crystal; space group; method; result
Ga3Rh3NiMn; R-3m; PBE; "unit cell volume (hexagonal axes) 326.9 Å³; number of atoms in the cell 24"
C2I4O2Pt2; C2/c; r2SCAN+D3(BJ); "unit cell volume 1156 Å³; number of formula units Z 4; volume per atom 28.90 Å³"
Bi2InScO6; R3; LDA; unit cell volume (hexagonal axes, 30 atoms) 410.5 Å³
vacancy-ordered double perovskite Rb2HfBr6; Fm-3m; r2SCAN+rVV10; "unit cell volume 1181 Å³; number of atoms in the cell 36"
CuAg; P6/mmm; PBEsol; unit cell volume (6 atoms) 96.68 Å³
RhTlO3; Pnma; r²SCAN; unit cell volume (20 atoms) 233.6 Å³
HfMgN2; R-3m; r²SCAN; unit cell volume (hexagonal axes, 12 atoms) 133.4 Å³
NbTaHfSrO8; Cm; SevenNet-0+D3(BJ) (machine-learned potential); unit cell volume (24 atoms) 339.0 Å³
ordered Mg0.25Zn0.75O; P3m1; rigid-ion Morse (force field); "unit cell volume (8 atoms) 93.88 Å³; volume per atom 11.73 Å³"
W2Sn2Se5Te3; P3m1; rev-vdW-DF2; "unit cell volume 299.7 Å³; number of formula units Z 1"
ScZr2Mg2; I4/mmm; PBEsol; unit cell volume (Z = 2) 220.8 Å³
GeSi2; C2/m; PBE; unit cell volume (12 atoms) 256.9 Å³
Au5Ag3Ti6; Amm2; MACE-MPA-0 (machine-learned potential); "unit cell volume 480.2 Å³; number of formula units Z 2"
Cu3Au-type Cu3Pt; -; PET-MAD-S 1.6 (machine-learned potential); unit cell volume (4 atoms) 50.05 Å³
Sr2CaWO6; Fm-3m; PBEsol; "unit cell volume (40 atoms) 561.2 Å³; volume per atom 14.03 Å³"
CuRuTa2; Cmmm; r2SCAN+D3(BJ); "unit cell volume (Z = 2) 120.7 Å³; volume per atom 15.09 Å³"